{"compound": "rhombohedral ordered Ba3Mg0.5Zn0.5O4", "space_group": "R32", "method": "DFT-HSE06", "lowest optical phonon at the zone centre (negative if imaginary) [cm⁻¹]": 51.92}
{"compound": "rhombohedral Fe2BiNbO6", "space_group": "R3", "method": "rVV10", "lowest optical phonon at the zone centre (negative if imaginary) [cm⁻¹]": -187.1}
{"compound": "rhombohedral In7As2Sb5", "space_group": "R3m", "system": "ε_[11-20] = -0.75%, uniaxial", "method": "PET-MAD-S 1.6 (machine-learned potential)", "lowest optical phonon at the zone centre (negative if imaginary) [cm⁻¹]": 21.05}
{"compound": "tetragonal Ti2NiAu", "space_group": "P4mm", "system": "+1.2% (100) biaxial strain", "method": "DFT-PBEsol", "lowest optical phonon at the zone centre (negative if imaginary) [cm⁻¹]": 125.2}
{"compound": "orthorhombic ordered Sn0.5Si0.5O2", "space_group": "Cmmm", "system": "at a pressure of 15 GPa", "method": "DFT-r2SCAN", "lowest optical phonon at the zone centre (negative if imaginary) [cm⁻¹]": 107.1, "mean lattice thermal conductivity at 300 K [W/(m K)]": 44.48, "mean lattice thermal conductivity at 300 K with a single isotope of each element [W/(m K)]": 46.57}
{"compound": "orthorhombic Ag10PtAu", "space_group": "Fmmm", "system": "+1.5% (100) biaxial strain", "method": "DFT-r2SCAN", "lowest optical phonon at the zone centre (negative if imaginary) [cm⁻¹]": 39.84}
{"compound": "trigonal In5GaP5As", "space_group": "P3m1", "system": "+1% (11-20) biaxial strain", "method": "DFT-PBEsol", "lowest optical phonon at the zone centre (negative if imaginary) [cm⁻¹]": 32.23}
{"compound": "HgZn4SeTe4", "space_group": "Cm", "system": "+0.75% biaxial strain in the (001) plane", "method": "DFT-r2SCAN", "lowest optical phonon at the zone centre (negative if imaginary) [cm⁻¹]": 27.05}
{"compound": "tetragonal PtCuAgZn", "space_group": "P4mm", "method": "DFT-PBEsol", "lowest optical phonon at the zone centre (negative if imaginary) [cm⁻¹]": 96.73, "resistivity from phonons at 300 K (in the basal plane) [μΩ cm]": 4.968, "resistivity from phonons at 300 K (along c) [μΩ cm]": 4.441, "electron-phonon coupling constant λ": 0.198, "electrons' mean free path at 300 K [nm]": 22.78}
{"compound": "monoclinic C6H8O2", "space_group": "C2/c", "system": "at a pressure of 4 GPa", "method": "rVV10", "lowest optical phonon at the zone centre (negative if imaginary) [cm⁻¹]": 61.40}
{"compound": "orthorhombic ordered LuIn0.5Ga0.5N2", "space_group": "Amm2", "method": "HSE12s+SOC", "lowest optical phonon at the zone centre (negative if imaginary) [cm⁻¹]": 71.38}
{"compound": "HfAg2", "space_group": "P6/mmm", "method": "PET-MAD-S 1.6 (machine-learned potential)", "lowest optical phonon at the zone centre (negative if imaginary) [cm⁻¹]": 41.34}
{"compound": "orthorhombic ordered Hf0.5Zr1.5N", "space_group": "Amm2", "method": "DFT-r2SCAN", "lowest optical phonon at the zone centre (negative if imaginary) [cm⁻¹]": 42.51}
{"compound": "scheelite-type CaMoO4", "space_group": "I41/a", "system": "+1% (110) biaxial strain", "method": "MACE-MPA-0 (machine-learned potential)", "lowest optical phonon at the zone centre (negative if imaginary) [cm⁻¹]": 104.0}
{"compound": "Gd2Cu2GeSn", "space_group": "P-6m2", "method": "SevenNet-l3i5 (machine-learned potential)", "lowest optical phonon at the zone centre (negative if imaginary) [cm⁻¹]": -63.61}
{"compound": "rhombohedral RbTlSe", "space_group": "R3m", "method": "MACE-MPA-0 (machine-learned potential)", "lowest optical phonon at the zone centre (negative if imaginary) [cm⁻¹]": 59.62}
{"compound": "trigonal SrMn2Bi2", "space_group": "P-3m1", "method": "DFT-HSE06", "remark": "not the ground state", "lowest optical phonon at the zone centre (negative if imaginary) [cm⁻¹]": 48.40}
{"compound": "rhombohedral YCoF6", "space_group": "R-3", "system": "keeping the InCoF6 lattice", "method": "MACE-MPA-0 (machine-learned potential)", "lowest optical phonon at the zone centre (negative if imaginary) [cm⁻¹]": 98.57}
{"compound": "tetragonal SrMgAu5", "space_group": "I-4m2", "method": "DFT-PBEsol", "lowest optical phonon at the zone centre (negative if imaginary) [cm⁻¹]": 51.46, "resistivity from phonons at 300 K (in the basal plane) [μΩ cm]": 16.78, "resistivity from phonons at 300 K (along c) [μΩ cm]": 22.57, "electron-phonon coupling constant λ": 0.345, "electrons' mean free path at 300 K [nm]": 9.693}
{"compound": "orthorhombic KSnH", "space_group": "Ama2", "method": "DFT-r2SCAN", "lowest optical phonon at the zone centre (negative if imaginary) [cm⁻¹]": 38.62}
{"compound": "monoclinic Mg6IrRh2Cu3", "space_group": "C2/m", "system": "at a pressure of 6 GPa", "method": "DFT-r2SCAN", "lowest optical phonon at the zone centre (negative if imaginary) [cm⁻¹]": 62.73}
{"compound": "orthorhombic YVO4", "space_group": "Cmcm", "method": "DFT-r2SCAN", "lowest optical phonon at the zone centre (negative if imaginary) [cm⁻¹]": 73.58, "mean electronic relative permittivity": 3.605, "long-wavelength refractive index (mean over directions)": 1.899, "measured": "YVO4 (I41/amd): refractive index 1.97 (at 800 nm)"}
{"compound": "cubic KLaSi2O6", "space_group": "Fm-3m", "method": "MACE-MPA-0 (machine-learned potential)", "lowest optical phonon at the zone centre (negative if imaginary) [cm⁻¹]": 181.4}
{"compound": "rhombohedral ordered Sr0.5Ca0.5O", "space_group": "R-3m", "method": "DFT-PBEsol", "lowest optical phonon at the zone centre (negative if imaginary) [cm⁻¹]": 137.5, "mean electronic relative permittivity": 3.886, "long-wavelength refractive index (mean over directions)": 1.971, "birefringence (extraordinary less ordinary index)": 0.001}